DFT results

* Mg2RhAl3 (#166): PET-MAD-S 1.6 (machine-learned potential) unit cell volume (hexagonal axes) 300.3 Å³, number of formula units Z 3, volume per atom 16.69 Å³
* Sc7SiS5 (#63): r²SCAN unit cell volume (Z = 4) 960.4 Å³
* ZrFe6Ga6 (#71): r²SCAN unit cell volume 362.2 Å³, number of atoms in the cell 26, volume per atom 13.93 Å³
* Sc4YN5 (#71): PET-OMAD-S (machine-learned potential) unit cell volume 235.8 Å³, number of formula units Z 2, volume per atom 11.79 Å³